Simulation summary

- AgInTeS (space group I212121): r2SCAN+rVV10 total magnetic moment 0.00 μB per formula unit
- Ta2V3Ge (space group P63/mmc): DFT (PBE) total magnetic moment 0.00 μB per formula unit
- WS2 (space group Pnnm): r2SCAN+rVV10 total magnetic moment 0.00 μB per formula unit
- WCuSi (space group C2/m): r2SCAN meta-GGA total magnetic moment 0.00 μB per formula unit
- Sr2CuAsTe (space group P63/mmc): r2SCAN+rVV10 total magnetic moment 0.00 μB per formula unit
- Ta8Ru (space group I4/mmm): r2SCAN+rVV10 total magnetic moment 0.00 μB per formula unit
- MnAuSi (space group Cm): DFT (PBE) (remark: another spin order may be lower) total magnetic moment 1.08 μB per formula unit
- Cd4BeSe5 (space group I-4): HSEsol total magnetic moment 0.00 μB per formula unit